* RbK4Cl5 in C2/m, #12: r2SCAN+rVV10 shifted to the HSE06 gap absorption threshold for vertical transitions at α = 1 μm⁻¹ 6.54 eV, theoretical onset–gap separation (E_onset − E_gap) 0.01 eV, absorption threshold for vertical transitions at α = 10 μm⁻¹ 7.27 eV, α_direct at λ = 589 nm 0.00 per μm, theoretical maximum power conversion efficiency of a 0.5 μm thick solar cell from direct absorption 0.0 %
* FrPb2F5 in I4/mmm: r2SCAN shifted to the HSE06 gap+SOC absorption threshold for vertical transitions at α = 1 μm⁻¹ 4.17 eV, theoretical onset–gap separation (E_onset − E_gap) 0.00 eV, absorption threshold for vertical transitions at α = 10 μm⁻¹ 4.69 eV, α_direct at λ = 589 nm 0.00 per μm, theoretical maximum power conversion efficiency of a 0.5 μm thick solar cell from direct absorption 0.0 %
* C10H6CuN6O8 in P-1, #2: r2SCAN+rVV10 shifted to the HSE06 gap absorption threshold for vertical transitions at α = 1 μm⁻¹ 4.09 eV, theoretical onset–gap separation (E_onset − E_gap) 0.40 eV, absorption threshold for vertical transitions at α = 10 μm⁻¹ 4.70 eV, α_direct at λ = 589 nm 0.00 per μm, theoretical maximum power conversion efficiency of a 0.5 μm thick solar cell from direct absorption 0.0 %
* O-form phosphorus(V) oxide: r2SCAN shifted to the HSE06 gap absorption threshold for vertical transitions at α = 1 μm⁻¹ 8.00 eV, theoretical onset–gap separation (E_onset − E_gap) 0.38 eV, absorption threshold for vertical transitions at α = 10 μm⁻¹ 9.49 eV, α_direct at λ = 589 nm 0.00 per μm, theoretical maximum power conversion efficiency of a 0.5 μm thick solar cell from direct absorption 0.0 %
* Ca2GeO4 in Fddd: r2SCAN shifted to the HSE06 gap absorption threshold for vertical transitions at α = 1 μm⁻¹ 5.64 eV, theoretical onset–gap separation (E_onset − E_gap) 0.24 eV, absorption threshold for vertical transitions at α = 10 μm⁻¹ 6.49 eV, α_direct at λ = 589 nm 0.00 per μm, theoretical maximum power conversion efficiency of a 0.5 μm thick solar cell from direct absorption 0.0 %
* Ca2La4Ti5O18 in R-3m, #166: r2SCAN shifted to the HSE06 gap absorption threshold for vertical transitions at α = 1 μm⁻¹ 4.10 eV, theoretical onset–gap separation (E_onset − E_gap) 0.22 eV, absorption threshold for vertical transitions at α = 10 μm⁻¹ 4.52 eV, α_direct at λ = 589 nm 0.00 per μm, theoretical maximum power conversion efficiency of a 0.5 μm thick solar cell from direct absorption 0.0 %
* Mg3Mn4O7 in Immm: r2SCAN+U shifted to the HSE06 gap absorption threshold for vertical transitions at α = 1 μm⁻¹ 4.10 eV, theoretical onset–gap separation (E_onset − E_gap) 0.78 eV, absorption threshold for vertical transitions at α = 10 μm⁻¹ 4.93 eV, α_direct at λ = 589 nm 0.00 per μm, theoretical maximum power conversion efficiency of a 0.5 μm thick solar cell from direct absorption 0.1 %
* CuMg14CoO16 in Pmmm, #47: r2SCAN+U shifted to the HSE06 gap absorption threshold for vertical transitions at α = 1 μm⁻¹ 3.05 eV, theoretical onset–gap separation (E_onset − E_gap) 0.07 eV, absorption threshold for vertical transitions at α = 10 μm⁻¹ 3.05 eV, α_direct at λ = 589 nm 0.00 per μm, theoretical maximum power conversion efficiency of a 0.5 μm thick solar cell from direct absorption 2.3 %
* Mg4TiN4 in P-1, #2: r2SCAN shifted to the HSE06 gap absorption threshold for vertical transitions at α = 1 μm⁻¹ 3.38 eV, theoretical onset–gap separation (E_onset − E_gap) 0.60 eV, absorption threshold for vertical transitions at α = 10 μm⁻¹ 3.94 eV, α_direct at λ = 589 nm 0.00 per μm, theoretical maximum power conversion efficiency of a 0.5 μm thick solar cell from direct absorption 2.6 %
* BaBi2Ta2O9 in Cmc21: r2SCAN shifted to the HSE06 gap absorption threshold for vertical transitions at α = 1 μm⁻¹ 4.72 eV, theoretical onset–gap separation (E_onset − E_gap) 0.97 eV, absorption threshold for vertical transitions at α = 10 μm⁻¹ 5.10 eV, α_direct at λ = 589 nm 0.00 per μm, theoretical maximum power conversion efficiency of a 0.5 μm thick solar cell from direct absorption 0.0 %
* Rb4CdV5O15Cl in P4: r2SCAN shifted to the HSE06 gap absorption threshold for vertical transitions at α = 1 μm⁻¹ 3.63 eV, theoretical onset–gap separation (E_onset − E_gap) 0.03 eV, absorption threshold for vertical transitions at α = 10 μm⁻¹ 4.04 eV, α_direct at λ = 589 nm 0.00 per μm, theoretical maximum power conversion efficiency of a 0.5 μm thick solar cell from direct absorption 0.7 %
* NaTl2Al3F12 in R-3m, #166: r2SCAN shifted to the HSE06 gap absorption threshold for vertical transitions at α = 1 μm⁻¹ 6.97 eV, theoretical onset–gap separation (E_onset − E_gap) 0.02 eV, absorption threshold for vertical transitions at α = 10 μm⁻¹ 6.98 eV, α_direct at λ = 589 nm 0.00 per μm, theoretical maximum power conversion efficiency of a 0.5 μm thick solar cell from direct absorption 0.0 %
* ErTmW2N6 in C2/c: r2SCAN shifted to the HSE06 gap (remark: 4f levels left out) absorption threshold for vertical transitions at α = 1 μm⁻¹ 3.47 eV, theoretical onset–gap separation (E_onset − E_gap) 0.17 eV, absorption threshold for vertical transitions at α = 10 μm⁻¹ 3.61 eV, α_direct at λ = 589 nm 0.00 per μm, theoretical maximum power conversion efficiency of a 0.5 μm thick solar cell from direct absorption 1.3 %
* Cd2PdF8 in C2/m, #12: r2SCAN shifted to the HSE06 gap absorption threshold for vertical transitions at α = 1 μm⁻¹ 4.21 eV, theoretical onset–gap separation (E_onset − E_gap) 0.14 eV, absorption threshold for vertical transitions at α = 10 μm⁻¹ 4.54 eV, α_direct at λ = 589 nm 0.00 per μm, theoretical maximum power conversion efficiency of a 0.5 μm thick solar cell from direct absorption 0.0 %
* Li2PrTbO2Se2 in P4mm: r2SCAN shifted to the HSE06 gap (remark: 4f levels left out) absorption threshold for vertical transitions at α = 1 μm⁻¹ 4.36 eV, theoretical onset–gap separation (E_onset − E_gap) 0.85 eV, absorption threshold for vertical transitions at α = 10 μm⁻¹ 4.52 eV, α_direct at λ = 589 nm 0.00 per μm, theoretical maximum power conversion efficiency of a 0.5 μm thick solar cell from direct absorption 0.2 %
* KPaO2S in P4mm, #99: r2SCAN shifted to the HSE06 gap absorption threshold for vertical transitions at α = 1 μm⁻¹ 3.94 eV, theoretical onset–gap separation (E_onset − E_gap) 0.29 eV, absorption threshold for vertical transitions at α = 10 μm⁻¹ 4.02 eV, α_direct at λ = 589 nm 0.00 per μm, theoretical maximum power conversion efficiency of a 0.5 μm thick solar cell from direct absorption 0.1 %